| Compound | Symmetry | Method | E_g^dir − E_g (DD-r2SCANH) [eV] |
|---|---|---|---|
| cubic ScCuCs2Br6 | No. 225 | DD-r²SCANH with spin-orbit coupling | 0.10 |
| Ca2Mg2CuP3 | P63/mmc | DD-r²SCANH with spin-orbit coupling | 1.18 |
| monoclinic GaBiO3 | No. 6 | DD-r²SCANH with spin-orbit coupling | 0.68 |
| triclinic Ba2SrTaO6H | No. 1 | DD-r²SCANH with spin-orbit coupling | 0.08 |